We ran r²SCAN on Sr8In3 (P-1) and found that its volume of the conventional unit cell (Z = 2) is 900.2 Å³.
We ran HSE on HfCo2BGe (I4mm) and found that its volume of the conventional unit cell (10 atoms) is 119.6 Å³.
When Ni3PtZn4 (Pmmm) is calculated with r²SCAN, the volume of the conventional unit cell (8 atoms) is 98.32 Å³.
We ran r²SCAN on NiPdHg4 (P4/mmm) and found that its volume of the conventional unit cell is 124.8 Å³ and its number of atoms in the cell is 6.